Calculations on Sr2AgZn3Sn4 in P-4m2 with r²SCAN yield an interband imaginary permittivity ε″ at 0.5 eV of 59, an interband imaginary permittivity ε″ at 0.75 eV of 26, an interband imaginary permittivity ε″ at 1 eV of 17, an interband imaginary permittivity ε″ at 1.25 eV of 14, an interband imaginary permittivity ε″ at 1.5 eV of 17 and an interband imaginary permittivity ε″ at 2 eV of 20.

Calculations on MnCo4Zn2 in Cmmm with r²SCAN yield an interband imaginary permittivity ε″ at 3 eV of 15 and an interband imaginary permittivity ε″ at 5 eV of 7.0.

Calculations on Ba2AuZnSn2 in P-6m2 with r²SCAN yield an interband imaginary permittivity ε″ at 0.5 eV of 14, an interband imaginary permittivity ε″ at 0.75 eV of 18, an interband imaginary permittivity ε″ at 1 eV of 15, an interband imaginary permittivity ε″ at 1.25 eV of 25, an interband imaginary permittivity ε″ at 1.5 eV of 14 and an interband imaginary permittivity ε″ at 2 eV of 15.

With r²SCAN, we obtain for ordered Zr0.5Ti0.5Pt3 in P4/mmm an interband imaginary permittivity ε″ at 0.5 eV of 17, an interband imaginary permittivity ε″ at 0.75 eV of 17, an interband imaginary permittivity ε″ at 1 eV of 26, an interband imaginary permittivity ε″ at 1.25 eV of 32, an interband imaginary permittivity ε″ at 1.5 eV of 29 and an interband imaginary permittivity ε″ at 2 eV of 38.

Calculations on Y3Mg2Ag3 in Immm with r²SCAN yield an interband imaginary permittivity ε″ at 0.5 eV of 83, an interband imaginary permittivity ε″ at 0.75 eV of 44, an interband imaginary permittivity ε″ at 1 eV of 25, an interband imaginary permittivity ε″ at 1.25 eV of 20, an interband imaginary permittivity ε″ at 1.5 eV of 17 and an interband imaginary permittivity ε″ at 2 eV of 13.

With r²SCAN, we obtain for YNi4Zn in F-43m an interband imaginary permittivity ε″ at 3 eV of 9.6 and an interband imaginary permittivity ε″ at 5 eV of 8.1.

With r²SCAN, we obtain for Ti4Zn2N in Fd-3m an interband imaginary permittivity ε″ at 0.5 eV of 66, an interband imaginary permittivity ε″ at 0.75 eV of 45, an interband imaginary permittivity ε″ at 1 eV of 44, an interband imaginary permittivity ε″ at 1.25 eV of 29, an interband imaginary permittivity ε″ at 1.5 eV of 23 and an interband imaginary permittivity ε″ at 2 eV of 20.

With r²SCAN, we obtain for La3Au4Al2 in C2/m an interband imaginary permittivity ε″ at 0.5 eV of 72, an interband imaginary permittivity ε″ at 0.75 eV of 54, an interband imaginary permittivity ε″ at 1 eV of 37, an interband imaginary permittivity ε″ at 1.25 eV of 31, an interband imaginary permittivity ε″ at 1.5 eV of 24 and an interband imaginary permittivity ε″ at 2 eV of 15.

With r²SCAN, we obtain for HfTi2Ni9 in P4/mmm an interband imaginary permittivity ε″ at 3 eV of 25 and an interband imaginary permittivity ε″ at 5 eV of 7.2.

Calculations on Mn3FeCo4 in P4/mmm with r²SCAN yield an interband imaginary permittivity ε″ at 3 eV of 24 and an interband imaginary permittivity ε″ at 5 eV of 6.3.

Calculations on YbCoIn5 in P4/mmm with r²SCAN yield an interband imaginary permittivity ε″ at 3 eV of 16 and an interband imaginary permittivity ε″ at 5 eV of 5.9.

With r²SCAN, we obtain for Ir3Te2Se6 in R-3 an interband imaginary permittivity ε″ at 0.5 eV of 6.8, an interband imaginary permittivity ε″ at 0.75 eV of 7.4, an interband imaginary permittivity ε″ at 1 eV of 3.7, an interband imaginary permittivity ε″ at 1.25 eV of 4.3, an interband imaginary permittivity ε″ at 1.5 eV of 8.4 and an interband imaginary permittivity ε″ at 2 eV of 12.

Calculations on Sc6P2Te3Se in C2/m with r²SCAN yield an interband imaginary permittivity ε″ at 3 eV of 7.0 and an interband imaginary permittivity ε″ at 5 eV of 9.0.

Calculations on BaAg2AsSe4 in I222 with r2SCAN+rVV10 yield an interband imaginary permittivity ε″ at 0.5 eV of 0.38, an interband imaginary permittivity ε″ at 0.75 eV of 1.1, an interband imaginary permittivity ε″ at 1 eV of 1.6, an interband imaginary permittivity ε″ at 1.25 eV of 3.5, an interband imaginary permittivity ε″ at 1.5 eV of 3.9 and an interband imaginary permittivity ε″ at 2 eV of 9.0.

With r²SCAN, we obtain for AcGa in Cmcm an interband imaginary permittivity ε″ at 0.5 eV of 43, an interband imaginary permittivity ε″ at 0.75 eV of 45, an interband imaginary permittivity ε″ at 1 eV of 34, an interband imaginary permittivity ε″ at 1.25 eV of 23, an interband imaginary permittivity ε″ at 1.5 eV of 19 and an interband imaginary permittivity ε″ at 2 eV of 21.

Calculations on ScPd14In in P4/mmm with r²SCAN yield an interband imaginary permittivity ε″ at 0.5 eV of 83, an interband imaginary permittivity ε″ at 0.75 eV of 67, an interband imaginary permittivity ε″ at 1 eV of 48, an interband imaginary permittivity ε″ at 1.25 eV of 34, an interband imaginary permittivity ε″ at 1.5 eV of 27 and an interband imaginary permittivity ε″ at 2 eV of 18.

Calculations on AuSb2As in Cm with r²SCAN yield an interband imaginary permittivity ε″ at 0.5 eV of 46, an interband imaginary permittivity ε″ at 0.75 eV of 65, an interband imaginary permittivity ε″ at 1 eV of 50, an interband imaginary permittivity ε″ at 1.25 eV of 42, an interband imaginary permittivity ε″ at 1.5 eV of 38 and an interband imaginary permittivity ε″ at 2 eV of 32.

With r²SCAN, we obtain for MgZr6In in Pm-3 an interband imaginary permittivity ε″ at 3 eV of 8.8 and an interband imaginary permittivity ε″ at 5 eV of 6.6.

With r²SCAN, we obtain for MgCuAl in Cmcm an interband imaginary permittivity ε″ at 3 eV of 13 and an interband imaginary permittivity ε″ at 5 eV of 3.9.

Calculations on ordered HgTe0.5Se0.5 in R3m with r2SCAN+rVV10 yield an interband imaginary permittivity ε″ at 3 eV of 7.1 and an interband imaginary permittivity ε″ at 5 eV of 8.0.

With r²SCAN, we obtain for Ca4Pd3Zn in Pmm2 an interband imaginary permittivity ε″ at 0.5 eV of 62, an interband imaginary permittivity ε″ at 0.75 eV of 34, an interband imaginary permittivity ε″ at 1 eV of 26, an interband imaginary permittivity ε″ at 1.25 eV of 22, an interband imaginary permittivity ε″ at 1.5 eV of 17 and an interband imaginary permittivity ε″ at 2 eV of 12.

With r²SCAN, we obtain for Ca3Ni4Al7 in C2/m an interband imaginary permittivity ε″ at 3 eV of 9.8 and an interband imaginary permittivity ε″ at 5 eV of 5.0.

Calculations on ScNi2Al in P6_3/mmc with r²SCAN yield an interband imaginary permittivity ε″ at 0.5 eV of 49, an interband imaginary permittivity ε″ at 0.75 eV of 17, an interband imaginary permittivity ε″ at 1 eV of 11, an interband imaginary permittivity ε″ at 1.25 eV of 21, an interband imaginary permittivity ε″ at 1.5 eV of 23 and an interband imaginary permittivity ε″ at 2 eV of 15.

Calculations on Ta2MnFeIr2Zn2 in P-4m2 with r²SCAN yield an interband imaginary permittivity ε″ at 0.5 eV of 45, an interband imaginary permittivity ε″ at 0.75 eV of 42, an interband imaginary permittivity ε″ at 1 eV of 33, an interband imaginary permittivity ε″ at 1.25 eV of 20, an interband imaginary permittivity ε″ at 1.5 eV of 22 and an interband imaginary permittivity ε″ at 2 eV of 19.

With r²SCAN, we obtain for NbPdCu4 in F-43m an interband imaginary permittivity ε″ at 3 eV of 23 and an interband imaginary permittivity ε″ at 5 eV of 7.3.

With r²SCAN, we obtain for Eu2NiH6 in I4/mmm an interband imaginary permittivity ε″ at 3 eV of 3.1 and an interband imaginary permittivity ε″ at 5 eV of 3.0.

Calculations on ScZr2NiIr2Al3 in Amm2 with r²SCAN yield an interband imaginary permittivity ε″ at 0.5 eV of 66, an interband imaginary permittivity ε″ at 0.75 eV of 34, an interband imaginary permittivity ε″ at 1 eV of 24, an interband imaginary permittivity ε″ at 1.25 eV of 29, an interband imaginary permittivity ε″ at 1.5 eV of 29 and an interband imaginary permittivity ε″ at 2 eV of 22.

With r²SCAN, we obtain for AcRhSbO in P4/nmm an interband imaginary permittivity ε″ at 0.5 eV of 7.2, an interband imaginary permittivity ε″ at 0.75 eV of 7.6, an interband imaginary permittivity ε″ at 1 eV of 7.7, an interband imaginary permittivity ε″ at 1.25 eV of 3.1, an interband imaginary permittivity ε″ at 1.5 eV of 2.5 and an interband imaginary permittivity ε″ at 2 eV of 13.

With r²SCAN, we obtain for Hf2Ni9Sn in P4/mmm an interband imaginary permittivity ε″ at 3 eV of 17 and an interband imaginary permittivity ε″ at 5 eV of 8.5.

Calculations on Ba4SrGa5Sn in P-6m2 with r²SCAN yield an interband imaginary permittivity ε″ at 0.5 eV of 9.8, an interband imaginary permittivity ε″ at 0.75 eV of 12, an interband imaginary permittivity ε″ at 1 eV of 20, an interband imaginary permittivity ε″ at 1.25 eV of 27, an interband imaginary permittivity ε″ at 1.5 eV of 28 and an interband imaginary permittivity ε″ at 2 eV of 22.

Calculations on Zr2PtSi in Amm2 with r²SCAN yield an interband imaginary permittivity ε″ at 3 eV of 13 and an interband imaginary permittivity ε″ at 5 eV of 11.

Calculations on RhPdAs in F-43m with r²SCAN yield an interband imaginary permittivity ε″ at 0.5 eV of 25, an interband imaginary permittivity ε″ at 0.75 eV of 21, an interband imaginary permittivity ε″ at 1 eV of 27, an interband imaginary permittivity ε″ at 1.25 eV of 23, an interband imaginary permittivity ε″ at 1.5 eV of 21 and an interband imaginary permittivity ε″ at 2 eV of 13.